r2SCAN+U gives Ca2TiF6 in P-3m1, no. 164 (remark: the magnetic order is undecided) a maximum atomic magnetic moment μ_max of 1.47 μ_B, a saturation magnetic polarisation Js of 0.20 T and an energy change from FM to the most stable non-FM ordering of 0.0 meV per magnetic atom.
r2SCAN predicts that the (112) face of Zr5In7Ga5Sn3 in I4/m, no. 87 has a work function φ of 4.06 eV.
r2SCAN+rVV10 gives Cs2Rb2HgS2 in R-3m, no. 166 a modulus of rigidity (G) of 9 GPa and a Young's modulus of 24 GPa.
HSEsol predicts that Cd3HgS2Te2 in P3m1, no. 156 has an effective mass of electrons of 0.09 m_e.
BEEF-vdW gives HoFe3Cu2 in P6/mmm, no. 191 a formation enthalpy of 0.05 eV per atom.
PBEsol predicts that SmZn2Al2 in I4/mmm, no. 139 (remark: not the ground state) has a lattice parameter along the a axis of 4.148 Å, a unit-cell edge length c of 10.93 Å, a volumetric mass density of 5.920 g/cm3, an average nearest-neighbour interatomic distance of 2.632 Å and a shortest nearest-neighbor distance of 2.423 Å.
r2SCAN with HSE06 band edges gives a Cr_Al center in AlN (aluminum nitride) in P42/mnm, no. 136 (in the growth that favours it most) a formation energy at the VBM for charge state +3 of -1.46 eV, a formation energy at the VBM for charge state +2 of -1.56 eV, a formation energy at the VBM for charge state +1 of -1.02 eV, a formation energy at the VBM for charge state 0 of 1.86 eV, a formation energy at the VBM for charge state -1 of 5.84 eV and a formation energy at the VBM for charge state -2 of 11.08 eV.
r2SCAN+rVV10 with HSE06 band edges predicts that an orthorhombic Ag2SO4(001)/hexagonal ZnO(11-20) stack has a VBM of Ag2SO4 relative to ZnO of 0.438 eV and a CBM of Ag2SO4 relative to ZnO of 1.08 eV.
r2SCAN predicts that MgFe3B4 in Cmcm, no. 63 has a N(EF) of 0.27 per eV per atom.
SOGGA gives a V_O⁰ center (site 3 of 7) in Rb2Ti6O13 (rubidium hexatitanate) in C2/m, no. 12 (42-atom cell, from the pure elements) (remark: doubtful: it includes the strain energy of another functional's geometry) an E_form of 5.76 eV.
r2SCAN gives LaLuCu2O2S2 in P4mm, no. 99 a formation enthalpy of -2.21 eV per atom.
r2SCAN+rVV10 predicts that C28H30N4NiO8 in P-1 has an electron DOS effective mass of 6.2 m_e, a Nc at 300 K of 3.9e+20 cm^-3, an energy difference from the first conduction band to the next with the same spin of 0.21 eV, an opposite-spin CB edge relative to the overall CB minimum of 0.00 eV, a hole effective mass of 44 m_e and a m*_DOS,h of 9.4 m_e.
rVV10 predicts that A15 Nb3Pb in Pm-3n has a net magnetization of 0.00 Bohr magnetons per atom.
r2SCAN gives La2Ni4Ge3As in P4mm a N(EF) of 0.65 per eV per atom.
r2SCAN gives La2Ir3PtSb4 in P-4m2, no. 115 an interband ε2 at 3 eV of 10 and an interband ε2 at 5 eV of 8.5.
r2SCAN predicts that Au3In2Sn2 in C2/m, no. 12 has a Drude plasma frequency of 6.14 eV, a √⟨v_F²⟩ of 9.32 ×10⁵ m/s, a ρ0 × λ of 12.9 ×10⁻¹⁶ Ω m², a minimum plasma frequency of 5.89 eV, a ħω_p (max) of 6.33 eV and a resistivity–mean free path product along the best axis of 12.0 ×10⁻¹⁶ Ω m².